Calculated properties

Calculations on ordered Mg0.25Zn0.75Se [Cm, #8] with PBE yield an electron band mass of 0.12 m_0.
With rSCAN, we obtain for KF [Fm-3m] an electron band mass of 0.54 m_0.
With rSCAN, we obtain for Ga2AlAs3 [I-4m2] an electron band mass of 0.08 m_0.
Calculations on ScAlN2 [P4/mmm] (-1.5% uniaxial strain along [110], other dimensions held) with PBEsol yield an electron band mass of 0.19 m_0.
Calculations on CdHgZn2S4 [P3m1, #156] (-1% biaxial strain in the (0001) plane) with r2SCAN yield an electron band mass of 0.13 m_0.
With r2SCAN, we obtain for Ga5ScN6 [R3, #146] an electron band mass of 0.22 m_0.
With LDA, we obtain for GaAlO3 [R3m] (-0.5% biaxial strain in the (0001) plane) (remark: doubtful: it relaxed to a cell whose proportions differ from the given one's by over 8%) an electron band mass of 0.32 m_0.
Calculations on Sr3Ga3SiGe2H3 [R3, #146] with LDA (remark: doubtful: the gap is so narrow that the bands may be inverted) yield an electron band mass of 0.28 m_0.
With LDA, we obtain for SrFI [P4/nmm] an electron band mass of 0.49 m_0.
Calculations on ZnSiN2 [R-3m, #166] with mBJ yield an electron band mass of 0.46 m_0.
With WC, we obtain for cubic ZnTe (+0.5% biaxial strain in the (001) plane) an electron band mass of 0.08 m_0. Experimentally, unstrained ZnTe (cubic (Td), F-43m) has an electron mass of 0.12 m_e (single crystal).
With r2SCAN, we obtain for I-Cu2WSe4 an electron band mass of 1.35 m_0.
With rev-vdW-DF2, we obtain for Sr2ZnP2 [I4/mmm, #139] an electron band mass of 0.40 m_0.
Calculations on NaAsCO [R3m, #160] with MS2 yield an electron band mass of 0.66 m_0.
Calculations on rock-salt SrO with LDA yield an electron band mass of 0.49 m_0. When it is measured, the electron mass is 0.77 m_e (polaron, Hall mobility).
With optB88-vdW, we obtain for Na2O [Fm-3m, #225] (-1% uniaxial strain along [001]) an electron band mass of 0.34 m_0.
With LDA, we obtain for Sr3SnTe4 [Pm-3m, #221] an electron band mass of 0.10 m_0.
Calculations on BaCaTi2O6 [Fm-3m, #225] with PBEsol yield an electron band mass of 0.55 m_0.
With PBEsol, we obtain for hexagonal La2O2S (+1.6% biaxial strain in the (0001) plane) an electron band mass of 0.93 m_0.
With r²SCAN+D3(BJ), we obtain for MoSeS [P-3m1, #164] (+1.6% biaxial strain in the (0001) plane, other dimensions held) an electron band mass of 0.56 m_0.
With r²SCAN+rVV10, we obtain for InSiHS [P21/m, #11] an electron band mass of 0.36 m_0.
Calculations on rock-salt CaO [Fm-3m] with PBEsol yield an electron band mass of 0.55 m_0. Experiment gives CaO (phase not stated) an electron mass of 0.5 m_e (700 K, Hall mobility).
Calculations on TlLuO2 [R-3m, #166] with r2SCAN yield an electron band mass of 0.54 m_0.
Calculations on a 2D form of α-SnSe (2 layers) with optB88-vdW yield an electron band mass of 0.19 m_0.